r2SCAN+rVV10 gives CeNa2I6 in R-3 a principal component of the electric field gradient at the iodine site of 9.95 ×10²¹ V/m², a η_Q(I) of 0.06, an abs(C_Q) for I of 165 MHz and a highest NQR transition frequency for I of 49.6 MHz.
r2SCAN gives Be on the Sn site in ilmenite-type SnCdO3 (1/8 substitution) an energy of substitution of 3.33 eV.
PBEsol gives SnGe4Se5 in Immm a volume per atom of 22.4 Å³/atom.
r2SCAN+rVV10 gives the (110) surface of NbTl3Se4 in I-43m (outermost layer half a layer of Tl, subsurface Se, from the bulk band edges) a surface ionization potential of 5.35 eV.
r2SCAN+rVV10 shifted to the HSE06 gap predicts that AlCl4 in C2/m has a long-wavelength limit of the optical refractive index n_∞ of 1.66, an ε_∞ of 2.76, a refractive index at 589 nm of 1.68, a Δn (long-wavelength limit) of 0.104, a birefringence (λ = 589 nm) of 0.110 and a reciprocal dispersive power of 53.
r2SCAN + spin-orbit coupling gives holes in Sr3P6O6N8 in P-3 a Seebeck coefficient at room temperature and a carrier concentration of 1e+18 cm⁻³ of 612 μV/K, a Seebeck coefficient at room temperature and a carrier concentration of 1e+19 cm⁻³ of 413 μV/K, a Seebeck coefficient at room temperature and a carrier concentration of 1e+20 cm⁻³ of 216 μV/K and a Seebeck coefficient at room temperature and a carrier concentration of 1e+21 cm⁻³ of 46 μV/K.
r2SCAN predicts that InAl7As5P3 in R3m has a directionally averaged hole effective mass (harmonic mean) of 0.326 m₀.
r2SCAN+rVV10 with HSE06 band edges predicts that Fm-3m BaO (100) grown on Pnma Sb2Se3 (100) has a valence band offset (BaO relative to Sb2Se3) of 0.510 eV and a conduction band offset (BaO relative to Sb2Se3) of 2.40 eV.